* La4Ir2I (R-3m, no. 166): r2SCAN+rVV10 barrier to sliding 6.67 meV/Å², barrier to sliding, at the harder gap if there are two 6.67 meV/Å²
* molybdenite (molybdenum disulphide) (P6_3/mmc, no. 194): r2SCAN+D4 barrier to sliding 2.20 meV/Å², barrier to sliding, at the harder gap if there are two 2.20 meV/Å²